Computed values

With r²SCAN+D4, we obtain for Bi2Se3 (bismuth(III) selenide) [R-3c] a conventional cell volume (hexagonal axes, 30 atoms) of 931.2 Å³.